First-principles data

formula & functional & remark & result \\
\hline
BaAg2(011) [Imma] deposited on AgAlSe2(101) [I-42d] & r2SCAN+rVV10 & this method failed a lab check: work of separation & W_sep 1.13 J m-2 \\
TbZn(100) [Pm-3m] deposited on Zr2Se(010) [Pnnm], lattice match 3 & r2SCAN+rVV10 & - & W_sep 2.66 J m-2; shortest interatomic distance across the interface 2.49 angstrom; CPD 0.550 eV \\
PdTe(10-10) [P6_3/mmc] deposited on CuAl2(110) [I4/mcm] & r2SCAN+rVV10 & - & W_sep 1.68 J m-2; shortest interatomic distance across the interface 2.41 angstrom; CPD 0.45 eV \\
Fe(111) [Im-3m] deposited on BaO2H2(001) [P2_1/c] & r2SCAN+rVV10 & this method failed a lab check: work of separation & W_sep 1.36 J m-2 \\
CrN(100) [Fm-3m] deposited on TlBr(110) [Pm-3m] & r2SCAN+rVV10 & - & W_sep 0.68 J m-2; shortest interatomic distance across the interface 2.69 angstrom \\
CuZn(110) on Ti-terminated Ti2AlC(0001) & r2SCAN+rVV10 & - & W_sep 4.01 J m-2; work of adhesion (capped at twice the metal surface energy) 3.23 J m-2; equilibrium contact angle 0 deg; interfacial separation 2.22 angstrom \\
CaAgAs(0001) [P-62m] deposited on HfS2(0001) [P-3m1] & r2SCAN+rVV10 & - & W_sep 0.721 J m-2; shortest interatomic distance across the interface 2.78 angstrom \\
BaMoO3(100) [Pm-3m] deposited on NbN(100) [Fm-3m] & r2SCAN+rVV10 & - & W_sep 1.92 J m-2; shortest interatomic distance across the interface 2.12 angstrom; CPD -0.192 eV \\
Ir(111) on BeO(10−10) & r2SCAN+rVV10 & this method failed a lab check: a work of adhesion's change between two substrates & W_sep 0.670 J m-2; work of adhesion (capped at twice the metal surface energy) 0.670 J m-2; equilibrium contact angle 140 deg \\
HfSiO4(100) [I4_1/amd] deposited on SrZnO2(001) [Pnma] & r2SCAN+rVV10 & - & W_sep 2.20 J m-2; shortest interatomic distance across the interface 2.22 angstrom; interface dipole potential step ΔV 2.72 eV \\
P63/mmc Ta4AlC3(0001) on I-42d CuInSe2(110) & r2SCAN+rVV10 & this method failed a lab check: work of separation & W_sep 2.56 J m-2 \\
RuP2(101) [Pnnm] deposited on FeAs2(101) [Pnnm] & r2SCAN+rVV10 & - & W_sep 2.72 J m-2; shortest interatomic distance across the interface 2.29 angstrom; interface dipole potential step ΔV 0.205 eV \\
PtP2(110) [Pa-3] deposited on WSe2(0001) [P6_3/mmc], lattice match 2 & r2SCAN+rVV10 & - & W_sep 0.342 J m-2; shortest interatomic distance across the interface 2.84 angstrom; interface dipole potential step ΔV 0.422 eV \\
MgAu(100) [Pm-3m] deposited on Ba3SiO5(001) [I4/mcm] & r2SCAN+rVV10 & this method failed a lab check: work of separation & W_sep 0.938 J m-2 \\
CaTi2O4(001) [Cmcm] deposited on Cu(110) [Fm-3m], lattice match 4 & r2SCAN+rVV10 & - & W_sep 1.69 J m-2; shortest interatomic distance across the interface 2.63 angstrom; CPD -1.75 eV \\
AlF3(10-14) [R-3c] deposited on BaTiO3(010) [Amm2] & r2SCAN+rVV10 & - & W_sep 1.34 J m-2; shortest interatomic distance across the interface 1.82 angstrom; interface dipole potential step ΔV 3.23 eV \\